{"formula": "TiNbGe", "sg": "P-62m", "xc": "PET-OMAD-S (machine-learned potential)", "wavenumber of the lowest-lying optical phonon at the Brillouin zone centre (negative if imaginary) [1/cm]": 120.1}
{"formula": "MgCdO2", "sg": "Pmmn", "xc": "MVS", "me* [m_0]": 0.27}
{"formula": "RbEuS₂", "sg": "R-3m", "xc": "r²SCAN+rVV10", "electronic DOS at the Fermi energy [per eV per atom]": 0.66}
{"formula": "LaCu₂Ge₂", "sg": "I4/mmm", "xc": "DFT-r2SCAN", "computed band gap [eV]": 0.00}